First-principles data

[r2SCAN] hexagonal Ag6InBi (P-6m2, hexagonal): Bi NQCC (absolute value) = 154 MHz, highest NQR transition frequency for Bi = 25.7 MHz
[r2SCAN] monoclinic Y4CuIn (C2/c, monoclinic): In NQCC (absolute value) = 149 MHz, highest NQR transition frequency for In = 22.9 MHz